formula; symmetry; functional; remark; result
In5Bi3O; I4/mcm; r2SCAN+rVV10; -; cell volume V (36 atoms) 945.0 Å³
Sc2Al2CO4; R3m; r2SCAN+rVV10; -; cell volume (hexagonal axes, 27 atoms) 292.7 Å³
cubic Li3Bi; Fm-3m; PBE+D3(BJ); -; "cell volume 286.6 Å³; number of atoms in the cell 16"
lead zirconate; Amm2; r2SCAN+rVV10; -; "unit cell volume 145.2 Å³; number of formula units Z 2"
ScRu2; P6_3/mmc; SCAN; -; conventional cell volume (12 atoms) 191.8 Å³
SnSi2O6; C2; r2SCAN; -; "unit-cell volume 252.2 Å³; number of formula units Z 2"
Ca2TiO4; I4/mmm; PBEsol; doubtful: two programs disagree under PBEsol; "unit cell volume 171.8 Å³; number of formula units Z 2"
In2Nb5N6; P-6m2; r2SCAN; -; cell volume (13 atoms) 166.8 Å³
Ca2Sn2Se3S; I4/mmm; r2SCAN; -; conventional cell volume (16 atoms) 418.4 Å³
body-centered cubic molybdenum; -; PBE; -; unit cell volume (2 atoms) 31.54 Å³
ordered Sn0.125Ge0.875; P-43m; PBE; -; unit cell volume (8 atoms) 203.4 Å³
Li2MgGe; F-43m; r2SCAN; -; "unit cell volume 260.5 Å³; number of formula units Z 4; volume per atom 16.28 Å³"